Computed values

Compound & Symmetry & Theory & Remark & Result \\
\hline
cubic cesium lead bromide & #221 & GGA-PBEsol & - & unit-cell volume (5 atoms) 201.8 Å³ \\
Al4As2PSb & Cm & PET-OMat-S (machine-learned potential) & - & unit-cell volume (16 atoms) 389.8 Å³; volume per atom 24.37 Å³ \\
BeZnGe2As4 & I-4 & r²SCAN & - & unit-cell volume (Z = 2) 338.7 Å³ \\
LiTaS₃ & #161 & GGA-PBE & - & unit-cell volume (hexagonal axes) 580.6 Å³; number of formula units Z 6 \\
ScAgSe₂ & #160 & HSE & - & unit-cell volume (hexagonal axes, Z = 3) 287.4 Å³; volume per atom 23.95 Å³ \\
MoO3 & Pnma & r2SCAN+U & - & unit-cell volume 418.2 Å³; number of formula units Z 8; volume per atom 13.07 Å³ \\
MgZn₂Te₃ & #44 & GGA-PBEsol & - & unit-cell volume (Z = 2) 356.8 Å³ \\
Sc3HfHgB7 & P-3m1 & r²SCAN & - & unit-cell volume 274.8 Å³; number of atoms in the cell 24; volume per atom 11.45 Å³ \\
niobium & - & GGA-PBEsol & - & unit-cell volume 34.98 Å³; number of atoms in the cell 2 \\
Co₂TiSi₂ & #139 & WC & - & unit-cell volume 126.0 Å³; number of formula units Z 2 \\
zinc-blende AlAs & F-43m & r²SCAN & - & unit-cell volume (Z = 4) 183.1 Å³; volume per atom 22.89 Å³ \\
LaYAu4 & P4/mmm & GGA-PBEsol & - & unit-cell volume 129.0 Å³; number of formula units Z 1 \\
K₂Zn₃S₄ & #72 & r²SCAN & - & unit-cell volume (36 atoms) 820.4 Å³ \\
Fr₂SiCl₆ & #225 & r2SCAN+rVV10 & - & unit-cell volume 1084 Å³; number of formula units Z 4 \\
InAl₃O₆ & #33 & r²SCAN & - & unit-cell volume 402.4 Å³; number of formula units Z 4 \\
LiSbSiO₅ & #9 & r²SCAN & - & unit-cell volume 370.6 Å³; number of atoms in the cell 32; volume per atom 11.58 Å³ \\
WNbSiGe & #25 & PET-OMAD-S (machine-learned potential) & - & unit-cell volume 125.8 Å³; number of atoms in the cell 8 \\
AuSb₃Se₃ & #11 & r2SCAN+rVV10 & - & unit-cell volume 365.1 Å³; number of atoms in the cell 14 \\
SrPd₂Si₂ & #129 & HSE & - & unit-cell volume (10 atoms) 184.6 Å³; volume per atom 18.46 Å³ \\
ZrSiGe₂ & #25 & GGA-PBEsol & - & unit-cell volume 78.16 Å³; number of atoms in the cell 4; volume per atom 19.54 Å³ \\
Ba₂Nb₂O₇ & #12 & HSE & - & unit-cell volume 450.1 Å³; number of atoms in the cell 22; volume per atom 20.46 Å³ \\
Rh₆CdIn₅ & #65 & r²SCAN & - & unit-cell volume (24 atoms) 393.8 Å³; volume per atom 16.41 Å³ \\
C₁₈H₁₂N₂O₂ & #2 & r2SCAN+D3(BJ) & - & unit-cell volume 318.5 Å³; number of formula units Z 1 \\
SbP₂ & #11 & PBE+D3(BJ) & - & unit-cell volume (6 atoms) 118.0 Å³ \\
monoclinic potassium chlorate & - & HSE06+D3 & - & unit-cell volume (Z = 2) 167.7 Å³ \\
Ca3SeO6 & R-3 & HSE12s & - & unit-cell volume (hexagonal axes, 30 atoms) 360.2 Å³ \\
epsilon-silver vanadium oxide & - & r2SCAN+U & - & unit-cell volume (Z = 2) 418.9 Å³ \\
CaY₂SnO₆ & #146 & HSE & - & unit-cell volume (hexagonal axes, Z = 3) 415.4 Å³ \\
Ta₂Nb₂Fe & #139 & GGA-PBEsol & doubtful: it relaxed to a cell whose proportions differ from the given one's by over 8% & unit-cell volume (10 atoms) 160.3 Å³; volume per atom 16.03 Å³ \\
La₄CTe₂S & #10 & r2SCAN+rVV10 & - & unit-cell volume 225.3 Å³; number of formula units Z 1 \\
orthorhombic perovskite lanthanum indate & - & DFT-LDA & - & unit-cell volume (20 atoms) 275.0 Å³; volume per atom 13.75 Å³ \\
In₆GaN₂Sb₅ & #160 & r²SCAN & - & unit-cell volume (hexagonal axes, 42 atoms) 1205 Å³ \\